When the (100) surface of Li2BaSnTe4 (space group I-42m) is calculated with the study of adsorption in HSE06+D4 (starting from r2SCAN+rVV10's structures) (remark: at this coverage), the hydrogen adsorption energy E_ads at the HSE06-D4 level is 1.05 eV.